Compound	Symmetry	System	Functional	N(E) within ~0.4 eV of E<sub>F</sub> [states/eV per atom]
Mg<sub>2</sub>AgGa<sub>8</sub>	P4/mmm, No. 123	neutral gallium vacancy defect (site 2 of 3), 33-atom host supercell	HSE	0.318